Simulation summary

Within r2SCAN+rVV10, C14H15NO7 (space group P2_1) is found to have a cell volume per atom of 8.5 Å^3/atom.

Within r2SCAN+rVV10, Ba3Sr3Sb2N2 (space group P63/mmc) is found to have a B_0 of 41 GPa.

Within r2SCAN+rVV10, AsP (space group P3m1) is found to have an average Bader volume of As of 23.4 Å³ and an average Bader volume of P of 23.5 Å³.

Mg3ZnAl (space group C2/m) was studied in r2SCAN, where its shear modulus μ equals 18.6 GPa, its Young's modulus of elasticity equals 49.7 GPa, its Poisson ratio (ν) equals 0.33, its volumetric mass density equals 2.76 g/cm3 and its bulk modulus B equals 49.6 GPa.